Calculated properties

formula & symmetry & method & result \\
\hline
tetragonal BaCdPF & P4/nmm & WC & volume of the unit cell (8 atoms) 171.8 Å³ \\
trigonal RuIr3Ni2 & P3m1 & r2SCAN meta-GGA & volume of the unit cell 78.35 Å³; number of formula units Z 1; volume per atom 13.06 Å³ \\
orthorhombic BaSrGeO4 & P212121 & r2SCAN meta-GGA & volume of the unit cell (28 atoms) 439.0 Å³ \\
tetragonal Ti2Al5Ge & P-4m2 & r2SCAN meta-GGA & volume of the unit cell 123.7 Å³; number of atoms in the cell 8 \\
tetragonal ScTi4Ni4CuGe5 & I-4 & HSE06 hybrid DFT & volume of the unit cell (30 atoms) 455.4 Å³ \\
triclinic NiInF6 & P-1 & r²SCAN+U & volume of the unit cell 98.80 Å³; number of atoms in the cell 8; volume per atom 12.35 Å³ \\
triclinic SrCo2(AsO4)2 & P-1 & r²SCAN+U & volume of the unit cell 334.1 Å³; number of atoms in the cell 26 \\
tetragonal Nb7Bi & P4/nmm & r2SCAN meta-GGA & volume of the unit cell 316.6 Å³; number of atoms in the cell 16; volume per atom 19.79 Å³ \\
monoclinic Li2Fe2(PO4)(P2O7) & Cm & r²SCAN+U & volume of the unit cell (36 atoms) 394.2 Å³ \\
cubic Rb2AgBiCl6 & Fm-3m & PET-OMAD-S (machine-learned potential) & volume of the unit cell 1200 Å³; number of formula units Z 4; volume per atom 29.99 Å³ \\
hexagonal BaSi2 & P6/mmm & MS0 & volume of the unit cell 74.13 Å³; number of atoms in the cell 3 \\
rhombohedral NaInSe2 & R-3m & MACE-MPA-0 (machine-learned potential) & volume of the unit cell (hexagonal axes, Z = 3) 295.9 Å³ \\